Calculated properties

When β-cuprous aluminum tetrachloride (temp. 300 K) is calculated with r²SCAN+rVV10, the median free path (heat carriers) is 13 nm, the median speed (heat carriers) is 1.6 km/s and the median lifetime (heat carriers) is 7.8 ps.
When MgAuO2 (Cmmm) (at 300 K) is calculated with r2SCAN, the median free path (heat carriers) is 40 nm, the median speed (heat carriers) is 3.0 km/s and the median lifetime (heat carriers) is 15 ps.
We ran r²SCAN+rVV10 on La3S6Y (R-3) (temp. 300 K) and found that its median free path (heat carriers) is 74 nm, its median speed (heat carriers) is 2.1 km/s and its median lifetime (heat carriers) is 34 ps.
When ReCl3 (R-3m) (at 300 K) is calculated with r²SCAN+rVV10, the median free path (heat carriers) is 32 nm, the median speed (heat carriers) is 1.3 km/s and the median lifetime (heat carriers) is 18 ps.